At the r2SCAN+rVV10 level, Cd2GeO4 (Pbam) (remark: doubtful: it includes the strain energy of another functional's geometry) shows an E$_f$ of -1.59 eV/atom. According to r2SCAN, rock-salt lanthanum phosphide (non-spin-polarized) has an E$_f$ of -1.82 eV/atom. Experiment gives LaP (NaCl type, Fm-3m) a formation enthalpy of -72.2 kcal/mol.